Computed values

| compound | symmetry | theory | remark | result |
|---|---|---|---|---|
| CeTiGe | P4/nmm | r2SCAN | - | unit-cell volume 136.4 Å³; number of atoms in the cell 6; volume per atom 22.73 Å³ |
| Zn3SiAl | P63mc, hexagonal | PBEsol | - | cell volume V 147.6 Å³; number of atoms in the cell 10 |
| AuAlS2 | I-42d | PET-MAD-S 1.6 (machine-learned potential) | - | volume of the unit cell 334.0 Å³; number of atoms in the cell 16 |
| KAs4O6I | P6/mmm, hexagonal | r2SCAN | - | cell volume (Z = 1) 225.4 Å³ |
| In3Al4P2As5 | Cm, monoclinic | LDA | - | unit cell volume 663.0 Å³; number of formula units Z 2 |
| gallium zirconium molybdenum nitride (GaZr2MoN5) | P1, triclinic | r2SCAN | - | unit-cell volume (Z = 4) 442.4 Å³ |
| TaRh intermetallic | Pnma, orthorhombic | PBEsol | - | unit cell volume (8 atoms) 125.0 Å³ |
| Li2ClBr | Amm2, orthorhombic | PBEsol | - | cell volume V 155.8 Å³; number of formula units Z 2; volume per atom 19.47 Å³ |
| Co6ZnGaSn4 intermetallic | P6/mmm, hexagonal | r2SCAN | doubtful | unit cell volume 197.2 Å³; number of formula units Z 1 |
| low cristobalite (SiO2) | - | PBEsol | - | unit cell volume (12 atoms) 179.3 Å³ |
| Tl2AlGaSe4 | I-42m | BLYP | - | cell volume 488.3 Å³; number of atoms in the cell 16; volume per atom 30.52 Å³ |
| cesium yttrium mercury selenide (CsYHgSe3) | Cmcm, orthorhombic | PET-OMAD-S+D3(BJ) (machine-learned potential) | - | unit cell volume (Z = 4) 678.3 Å³; volume per atom 28.26 Å³ |
| rubidium tungsten chloride (Rb2WCl6) | Fm-3m, cubic | PET-OMat-S (machine-learned potential) | - | unit cell volume 1084 Å³; number of atoms in the cell 36 |
| titanium phosphide (TiP) | P63/mmc, hexagonal | PBEsol | - | unit-cell volume 119.9 Å³; number of formula units Z 4 |
| HfZr7C4N | R3m, rhombohedral | MS-PBEl | - | volume of the unit cell (hexagonal axes, 39 atoms) 613.2 Å³; volume per atom 15.72 Å³ |
| Ti4Al2CN | P-3m1, trigonal | SevenNet-0 (machine-learned potential) | - | volume of the unit cell (8 atoms) 109.2 Å³ |
| gold silver indium antimonide (Au3AgIn3Sb2) | C2221, orthorhombic | HSE06 | - | unit-cell volume 867.7 Å³; number of formula units Z 4; volume per atom 24.10 Å³ |
| magnesium bismuth fluoride (MgBi2F12) | P-1, triclinic | rVV10 | - | unit-cell volume 209.1 Å³; number of formula units Z 1; volume per atom 13.94 Å³ |
| cesium vanadium selenide (CsVSe3) | C2221, orthorhombic | HSE06 | - | unit cell volume (20 atoms) 590.1 Å³ |
| KGaGeSe4 | I-4, tetragonal | r2SCAN | - | cell volume V (14 atoms) 418.3 Å³; volume per atom 29.88 Å³ |
| cubic antifluorite K2IrCl6 | - | PBE | - | conventional cell volume (Z = 4) 985.7 Å³ |
| InAlPBi | Pm | PET-OMAD-S+D3(BJ) (machine-learned potential) | - | unit-cell volume (Z = 2) 217.9 Å³; volume per atom 27.23 Å³ |
| TiTaCo6 intermetallic | P4/mmm, tetragonal | SCAN | - | unit cell volume 90.00 Å³; number of formula units Z 1; volume per atom 11.25 Å³ |
| InAs2Se6 | C2/c, monoclinic | r2SCAN+rVV10 | - | volume of the unit cell (Z = 4) 1102 Å³ |
| ZnGeN2 | R-3m, rhombohedral | PBEsol | - | unit cell volume (hexagonal axes, Z = 3) 114.1 Å³; volume per atom 9.508 Å³ |
| calcium gold antimonide (Ca6AuSb2) | P-62m, hexagonal | r2SCAN | - | unit cell volume (Z = 1) 273.9 Å³ |
| C6H11NO3 | P21, monoclinic | r2SCAN+rVV10 | - | conventional cell volume (42 atoms) 322.1 Å³; volume per atom 7.670 Å³ |
| LaCoIn intermetallic | Pnma, orthorhombic | r2SCAN | - | cell volume V 277.4 Å³; number of formula units Z 4; volume per atom 23.12 Å³ |
| calcium titanium tin oxide (Ca2TiSnO6) | Fm-3m, cubic | mBEEF | - | conventional cell volume 491.5 Å³; number of formula units Z 4 |
| Zn4SiGe3N8 | P1 | PBE | - | cell volume 192.7 Å³; number of formula units Z 1 |
| InAlBAs3 | P3m1, trigonal | PBE | - | unit cell volume (Z = 1) 132.9 Å³ |
| barium nickel telluride (Ba3NiTe4) | Cmcm, orthorhombic | r2SCAN | - | unit cell volume 2472 Å³; number of atoms in the cell 64; volume per atom 38.63 Å³ |